formula; space group; method; conventional cell volume [Å³]; number of atoms in the cell
Y7Cu16O29(BO3); P1; hybrid DFT (HSE06); 606.5; 56